Simulation summary

Crystal; Symmetry; Case; Functional; Result; observed
gold(II) sulfate (AuSO4); Pbca, orthorhombic; -; r²SCAN+rVV10; "single-crystal elastic constant C11 37.6 GPa; single-crystal elastic constant C12 17.0 GPa; single-crystal elastic constant C13 19.4 GPa; single-crystal elastic constant C22 30.4 GPa; single-crystal elastic constant C23 20.7 GPa; single-crystal elastic constant C33 48.5 GPa"; -
La1 O6 Y3; C2, monoclinic; excess electron self-trapped as a small polaron; r²SCAN; "E_ST 0.42 eV; level position below the CBM 1.45 eV; structural distortion energy ΔE_dist 1.03 eV"; -
monoclinic zirconium oxide; -; vacancy on the oxygen sublattice (V_O); HSE; "net magnetic moment of the defect with charge +2 0 Bohr magnetons; net magnetic moment of the defect with charge +1 1 Bohr magnetons; net magnetic moment of the defect with charge 0 0 Bohr magnetons; net magnetic moment of the defect with charge -1 1 Bohr magnetons"; -
La2Pt6AlSi; Pmmn; -; r²SCAN; "bare Drude plasma energy 3.33 eV; lowest of the three principal unscreened plasma energies 2.82 eV; energy of the lowest plasmon mode 11.98 eV; −Re(ε)/Im(ε) at a wavelength of 633 nm 0.09; solar energy absorption of an opaque layer 42 %; visible light transmittance of a 10 nm film 27 %"; -
Br6 Mn1 Na1 Y1; P-31c, trigonal; -; r²SCAN+U+rVV10; electron effective mass m* 2.40 m_0; -
Lu1 O24 Y15; C2, monoclinic; at 300 kelvin; r²SCAN; "phonon frequency below which 50% of the heat is carried for a grain size of 100 nm 74 cm^-1; phonon frequency below which 90% of the heat is carried for a grain size of 100 nm 183 cm^-1"; -
W2C; Pbcn; -; r²SCAN; "shear modulus 176 GPa; Young's modulus 453 GPa"; W2C (phase not stated): Young's modulus 420 GPa (293 K)
Sb0.5Bi0.5Te; P-3m1, trigonal; chemically disordered alloy; r²SCAN+rVV10; mean atomic volume 33.7 Å3/atom; -
Ta6VFe; I4/mmm; -; r²SCAN; "DOS at the Fermi level (SOC included) 0.85 per eV per atom; cohesion energy calculated with SO coupling 6.78 eV/atom"; -
Ca1 S4 Sr3; Cmmm, orthorhombic; temperature: 300; PET-OMAD, anharmonic (SCPH), static frequency at 300 K, on a structure that the potential relaxed and DFT didn't; lowest static optical phonon frequency at Γ (SCPH, ML potential, 300 K) 86 cm^-1; -
La2Pd6Sb3; P-62m; -; r²SCAN; "400–700 nm absorption cross section per volume of a sphere in water in the small-particle limit 20 μm²/μm³; 700–1350 nm absorption cross section per volume of a sphere in water in the small-particle limit 5.6 μm²/μm³"; -
Cl6 Cs1 Np1 Rb2; P2_1/c, monoclinic; -; r²SCAN+U; saturation magnetization 0.13 T; -